At the r2SCAN meta-GGA level, tetragonal PdCuAs (No. 107) shows an electrons per atom (filled shells, As 4p) of 3.6 and a band centre from the Fermi level (filled shells, As 4p) of -4.43 eV.
According to HSE06 hybrid DFT, a complex of substitutional Mg on the Cu site and an interstitial H atom in cuprite cuprous oxide (remark: the host may rearrange around Mg_Cu–H_i(0); shallow levels aren't counted) has a lowest stable charge of 0 e.
According to r2SCAN meta-GGA, orthorhombic HoOsB$_{4}$ (No. 55) has a reflectance (450 nm) of 41 %, a reflectance (550 nm) of 39 %, a reflectance (633 nm) of 38 % and a reflectance (650 nm) of 38 %.
According to r2SCAN meta-GGA, niobium dissolved at low concentration in L12 Fe$_{3}$Ge (remark: it replaces Fe) has a heat of solution at saturation of 0.84 eV, a change of volume of 7.8 Å³ per solute atom and a solute moment of -0.2 μB.
At the r²SCAN + spin-orbit coupling level, negative charge carriers (e⁻) in hexagonal Ca$_{6}$AlN$_{5}$ (No. 193) (remark: The undoped crystal's own electrons and holes change the coefficient by 10 μV/K or more up to 10¹⁸ per cm³ at 900 K, and the second set's often at heavier doping and lower temperature too. Those values hang on the gap, and on giving electrons and holes the same relaxation time. r2SCAN usually makes a gap too narrow) shows a Seebeck coefficient at 300 K (doping 1e+18 per cm³) of -373 μV/K, a Seebeck coefficient at 300 K (doping 1e+19 per cm³) of -186 μV/K and a Seebeck coefficient at 300 K (doping 1e+20 per cm³) of -57 μV/K.
According to r²SCAN+rVV10 with HSE06 band edges, an Ag antisite on the Ba site in orthorhombic BaYAgSe$_{3}$ (No. 63) (at the chemical potential limit most favorable to the defect) has a formation energy with Fermi level at valence band top (charge 0) of 1.47 eV and a formation energy with Fermi level at valence band top (charge -1) of 1.50 eV.
According to r2SCAN meta-GGA, ScAs deposited on diamond (110) has an interface energy of 3.94 J/m².
At the r2SCAN meta-GGA level, triclinic Sc$_{3}$NbMn$_{8}$ (No. 1) shows an energy of formation of -0.09 eV per atom.